First-principles data

Zr₄N₅, thin (100)-oriented layer, about 11 Å thick, with C for the outermost N / PBEsol / nearest-neighbor distance averaged over all atoms: 2.104 Å / thickness d from the bottommost to the topmost atom: 10.06 Å / nearest-neighbor distance between a substituted site and the rest of the film: 2.186 Å
cubic Ca₃Ni₄In₄ (I4̄3m), (001) surface plane, 3.8 Å film / r2SCAN / nearest-neighbor distance averaged over all atoms: 2.729 Å / film thickness t from the outermost nuclear positions: 3.400 Å / minimum atomic pair distance r_min: 2.344 Å
tetragonal RbAg₂CuS₂ (I4/mmm), on the lattice of RbNa2CuS2 / HSE06 / nearest-neighbor distance averaged over all atoms: 2.574 Å / average of the 4 shortest interatomic distances from the Ag site: 2.764 Å
orthorhombic Na₃HF₂ (Immm), +1.6% uniaxial strain along [001], other dimensions held / r2SCAN / nearest-neighbor distance averaged over all atoms: 2.314 Å / distance from hydrogen to the closest atom in its first coordination shell: 2.321 Å / longest H bond length in the first coordination shell: 2.377 Å
orthorhombic CuNiAgIn (Pmm2), on the lattice of CuAuAgIn / PBEsol / nearest-neighbor distance averaged over all atoms: 2.754 Å / average of the 12 shortest interatomic distances from the Ni site: 2.849 Å
rhombohedral Pd₂CuSn₄ (R3̄m), +1.6% biaxial strain in the (10-10) plane, other dimensions held / r2SCAN / nearest-neighbor distance averaged over all atoms: 2.705 Å / distance from copper to the closest atom in its first coordination shell: 2.635 Å / longest Cu bond length in the first coordination shell: 2.812 Å
rock-salt titanium nitride, +2.4% biaxial strain in the (111) plane, other dimensions held / r2SCAN / nearest-neighbor distance averaged over all atoms: 2.150 Å / distance from titanium to the closest atom in its first coordination shell: 2.150 Å / longest Ti bond length in the first coordination shell: 2.150 Å
trigonal Ba₂SrZr₂TiO₉ (P3̄m1), on the lattice of Ba2SrZr2PbO9 / HSE06 / nearest-neighbor distance averaged over all atoms: 2.243 Å / average of the 6 shortest interatomic distances from the Ti site: 2.027 Å
TiSiC2 (R3m), +2% biaxial strain in the (0001) plane, other dimensions held / r2SCAN / nearest-neighbor distance averaged over all atoms: 1.955 Å / distance from silicon to the closest atom in its first coordination shell: 1.894 Å / longest Si bond length in the first coordination shell: 1.972 Å
orthorhombic Ba₃Sn₅ (Cmcm), +3% biaxial strain in the (001) plane, other dimensions held / r2SCAN / nearest-neighbor distance averaged over all atoms: 3.247 Å / distance from barium to the closest atom in its first coordination shell: 3.525 Å / longest Ba bond length in the first coordination shell: 4.046 Å
WCrO₆, two-dimensional (2D) nanosheet / r2SCAN / nearest-neighbor distance averaged over all atoms: 1.719 Å / thickness d from the bottommost to the topmost atom: 6.135 Å / lattice constant a: 3.572 Å / b: 3.860 Å / average of the 5 shortest interatomic distances from the Cr site: 1.845 Å
rock-salt barium telluride (Fm3̄m), +1.5% biaxial strain in the (001) plane, other dimensions held / r2SCAN / nearest-neighbor distance averaged over all atoms: 3.531 Å / distance from barium to the closest atom in its first coordination shell: 3.531 Å / longest Ba bond length in the first coordination shell: 3.584 Å
SrCuTeO6 (P-31c), +2.4% biaxial strain in the (0001) plane, other dimensions held / r2SCAN / nearest-neighbor distance averaged over all atoms: 2.010 Å / distance from tellurium to the closest atom in its first coordination shell: 1.934 Å / longest Te bond length in the first coordination shell: 1.934 Å
tetragonal SrHfIr₂Al (I4̄m2), (100) surface plane, 8.5 Å film / r2SCAN / nearest-neighbor distance averaged over all atoms: 2.650 Å / film thickness t from the outermost nuclear positions: 6.452 Å / minimum atomic pair distance r_min: 2.472 Å
TiS3 (Cmcm), sheet, 2 layers / HSE06+D3 / nearest-neighbor distance averaged over all atoms: 2.227 Å / thickness d from the bottommost to the topmost atom: 14.66 Å / average interlayer distance d: 9.028 Å
cubic Tl₂RbAsF₆ (Fm3̄m), on the lattice of Cs2RbAsF6 / HSE06 / nearest-neighbor distance averaged over all atoms: 2.382 Å / average of the 12 shortest interatomic distances from the Tl site: 3.373 Å